r2SCAN predicts that Ti3MoSe6 (No. 148) has a cell volume V (hexagonal axes, 30 atoms) of 617.8 Å³.

LDA gives ZrRhAs (F-43m) a cell volume of 215.5 Å³ and a number of atoms in the cell of 12.